Simulation summary

Compound  Symmetry  Method  ab-plane effective electron mass [m_e]  Electron effective mass along [001] [m_e]
Co2Fe3W(PO4)6  R3  r2SCAN+U  28  17